DFT results

Sr3Ce2UP6 (C2/m)
functional: r2SCAN+rVV10
largest spin moment within a sphere: 1.47 μB

IrRh6Cd (P4/mmm, tetragonal)
functional: HSE06
remark: without LO-TO splitting
highest zone-center phonon frequency: 238 cm⁻¹

melt-quenched amorphous tantalum silicon oxide (Si/(Ta+Si) = 0.28)
functional: r2SCAN+rVV10
remark: a learned potential made the glass
harmonic heat capacity (100 K): 0.140 J/(g K)
harmonic heat capacity (150 K): 0.206 J/(g K)
harmonic heat capacity (200 K): 0.259 J/(g K)
harmonic heat capacity (250 K): 0.300 J/(g K)
harmonic heat capacity (300 K): 0.332 J/(g K)
harmonic heat capacity (400 K): 0.377 J/(g K)

RuAl2 (I4/mmm, tetragonal)
functional: r²SCAN
shear modulus (Hill average): 137.1 GPa
Young's modulus (Hill average): 329.8 GPa
elastic constant C11: 326.1 GPa
elastic constant C12: 116.4 GPa
elastic constant C13: 119.6 GPa
elastic constant C33: 302.2 GPa

Y4TiO4Se4 (C2/m, monoclinic)
functional: r²SCAN
bulk over shear modulus: 1.86
longitudinal sound speed: 5.15 km/s
transverse sound speed: 2.88 km/s
mean sound speed: 3.21 km/s
Debye temperature: 357 K
minimum lattice thermal conductivity: 0.85 W/(m K)

LaSn2Te4 (Cmcm, orthorhombic)
functional: r2SCAN+rVV10
colour CIELAB (L*): 75
colour CIELAB (a*): 1
colour CIELAB (b*): 1
colour CIELAB (C*): 1

melt-quenched amorphous silicon aluminum magnesium oxide (Al/(Si+Al+Mg) = 0.36, Mg/(Si+Al+Mg) = 0.08)
functional: r2SCAN+rVV10
remark: a learned potential made the glass
density: 2.580 g/cm³
Young's modulus: 90.019 GPa
mean coordination of the cations: 4.189
mean bond length: 1.727 Å
formation energy: -3.024 eV/atom

Ca2AlTaO6 (Fm-3m, cubic)
functional: SG4
mean electron effective mass: 0.73 electron masses